## RbKHf4Sb4ON [P4/mmm], interstitial O
r²SCAN results
binding energy of one added O atom: 2.90 eV
volume that one added O atom takes up: 28.2 Å³
change of the cell's net moment with one O atom added: 0.00 μB

## Os4Ti5 [P-3m1], interstitial oxygen (O_i)
r²SCAN results
binding energy of one added O atom: 2.40 eV
volume that one added O atom takes up: 8.4 Å³
change of the cell's net moment with one O atom added: 0.00 μB